{"formula": "RhCoMo6", "sg": "#200", "xc": "PBEsol+DMFT", "electronic specific heat coefficient [mJ/(mol K²)]": 39.456}
{"formula": "Ag3Ni2PtO6", "sg": "#12", "xc": "PBEsol+DMFT", "electronic specific heat coefficient [mJ/(mol K²)]": 50.69}
{"formula": "ScRu2Ga", "sg": "Fm-3m", "xc": "PBEsol+DMFT", "electronic specific heat coefficient [mJ/(mol K²)]": 13.688}
{"formula": "FeRe", "sg": "#51", "xc": "PBEsol+DMFT", "electronic specific heat coefficient [mJ/(mol K²)]": 5.984}